LuCoC2 (Amm2) by r2SCAN+rVV10 => magnetic moment per formula unit 0.00 μB
FeAu5 (C2/m) by r2SCAN-L (remark: other calculations of this phase find no net moment) => total magnetic moment 3.11 μB per formula unit
Ba1 Mn1 O24 Sr7 Ti7 (R3m) by r2SCAN+U => net moment per formula unit 0.00 μB
S1 Sc6 Se2 (P2_1/c) by r²SCAN => total magnetic moment per formula unit 0.00 μB
Ca2 Cu3 Ga6 (P-62m) by r2SCAN-L => magnetic moment per formula unit 0.00 μB
Ni1 V1 (Pm-3m) by DFT-LDA => net magnetic moment 0.00 μB/formula unit
stannite-type Cu2ZnSiTe4 by r2SCAN+rVV10 => magnetic moment 0.00 μB/formula unit
Y2ScAl2 (Immm) by r²SCAN => total spin moment 1.04 μB/formula unit
perovskite calcium hafnium sulfide by r²SCAN => net magnetic moment 0.00 μB per formula unit
Hf1 Rb4 S4 (I-42m) by r2SCAN+rVV10 => total spin moment 0.00 μB/formula unit
Mn2 Ni1 O3 (P-3m1) by r²SCAN => total spin moment 0.00 μB/formula unit
Mg3 Mo3 O8 (P2_1) by r2SCAN+U => magnetic moment 0.00 μB/formula unit
Cl4 In1 Y1 (C2/c) by r2SCAN+rVV10 => total magnetic moment 0.00 μB per formula unit
Ti13 Zr3 (Amm2) by r²SCAN => total magnetic moment per formula unit 0.00 μB
At2 Mn1 (C2/m) by HSE06+D3(BJ) => total magnetic moment 0.00 μB per formula unit
Ti4InSnN2 (P-6m2) by r²SCAN => total spin moment 0.00 μB per formula unit
B3 C9 Li4 (Amm2) by r²SCAN => magnetic moment 0.00 μB per formula unit
In2 Sb4 Sn1 Zn1 (I-42m) by r2SCAN+rVV10 => net magnetic moment 0.00 μB per formula unit
B2 Co1 Ni1 (P4/mmm) by DFT-LDA => total magnetic moment per formula unit 0.48 μB
Co2 Ga3 Hg1 Ni2 (Fmmm) by rev-vdW-DF2 (remark: another spin order may be lower) => total spin moment 1.55 μB per formula unit
Ga6 In1 Ni8 Ti1 (P4/mmm) by r2SCAN+rVV10 => total magnetic moment per formula unit 0.00 Bohr magnetons
MnIr (Pmma) by HSE (remark: doubtful: it relaxed to a cell whose proportions differ from the given one's by over 8%) => total magnetic moment 0.00 μB per formula unit
Au1 Br6 Cs2 Na1 (I4/mmm) by HSEsol => total magnetic moment per formula unit 0.00 μB
Cu4 Mn1 Se1 Te3 (Cm) by r²SCAN (remark: another spin order may be lower) => magnetic moment per formula unit 3.36 μB